With HSE06 hybrid DFT, we obtain for a pair made of calcium incorporated on the zirconium sublattice and silicon incorporated on the zirconium sublattice (CaZr–SiZr) in baddeleyite (ZrO2) (remark: the host may rearrange around Ca_Zr–Si_Zr(0)) a metastable transition level above valence band (0/-1) of 1.88 eV and a metastable transition level below conduction band (0/-1) of 3.33 eV.
With r2SCAN meta-GGA, we obtain for a pair made of nitrogen incorporated on the oxygen sublattice and a vacant oxygen site (NO–VO) in cubic Y2O3 (Ia-3) a metastable transition level above valence band (+4/+3) of 0.68 eV and a metastable transition level above valence band (+3/+2) of 0.51 eV.
Calculations on a pair made of aluminum incorporated on the silicon sublattice and aluminum incorporated on the silicon sublattice (AlSi–AlSi) in hafnon (HfSiO4) with HSE06 hybrid DFT yield a metastable transition level above valence band (0/-1) of 1.43 eV, a metastable transition level below conduction band (0/-1) of 5.81 eV, a metastable transition level above valence band (-1/-2) of 0.96 eV and a metastable transition level below conduction band (-1/-2) of 6.28 eV.
With HSE06 hybrid DFT, we obtain for a pair made of magnesium incorporated on the hafnium sublattice and fluorine at an interstitial site (Mg_Hf–F_i) in baddeleyite-type HfO2 (remark: Mg_Hf–F_i can rearrange into a lower defect) a metastable transition level above valence band (-2/-3) of 2.00 eV and a metastable transition level below conduction band (-2/-3) of 3.69 eV.
Calculations on a pair made of aluminum incorporated on the gallium sublattice and nitrogen incorporated on the oxygen sublattice (AlGa–NO) in monoclinic ZnGaInO4 (P2/m) (ordered alloy phase) with HSE06 hybrid DFT (remark: Al_Ga–N_O(+4) has rearranged away from the named sites; Al_Ga–N_O(+4) may not be converged) yield a metastable transition level above valence band (+4/+3) of 1.46 eV and a metastable transition level below conduction band (+4/+3) of 1.52 eV.
Calculations on a pair made of carbon incorporated on the oxygen sublattice and indium incorporated on the gallium sublattice (CO–InGa) in monoclinic Ga2O3 with HSE06 hybrid DFT yield a metastable transition level above valence band (+1/0) of 2.21 eV and a metastable transition level below conduction band (+1/0) of 1.98 eV.
Calculations on a pair made of phosphorus incorporated on the silicon sublattice and phosphorus incorporated on the silicon sublattice (PSi–PSi) in beta-Si3N4 with HSE06 hybrid DFT yield a metastable transition level above valence band (-1/-2) of 4.29 eV and a metastable transition level below conduction band (-1/-2) of 1.48 eV.
Calculations on Ga on Al's site next to O on N's site in wurtzite AlN (P63mc) with HSE06 hybrid DFT yield a metastable transition level above valence band (+1/0) of 4.70 eV, a metastable transition level below conduction band (+1/0) of 0.89 eV, a metastable transition level above valence band (0/-1) of 4.42 eV and a metastable transition level below conduction band (0/-1) of 1.18 eV.